{"compound": "Ga1 Ni2 Sb1 Ti2", "space_group": "No. 122", "system": "(001) surface, terminated by 2 Ni over Ti, from the bulk band edges", "method": "r2SCAN", "valence band maximum below the vacuum level [eV]": 4.56}
{"compound": "Ag2 Be1 S4 Sn1", "space_group": "No. 82", "system": "(100) surface, 11.3 Å film", "method": "HISS", "valence band maximum below the vacuum level [eV]": 6.39}
{"compound": "scheelite-type LuVO₄", "space_group": "No. 88", "system": "(101) surface, 4.5 Å film", "method": "PBEsol", "valence band maximum below the vacuum level [eV]": 7.14}
{"compound": "Cd2Si2AsP3", "space_group": "C2", "system": "(11-1) surface, ending in P over Si, from the bulk band edges", "method": "HSE06", "valence band maximum below the vacuum level [eV]": 5.71}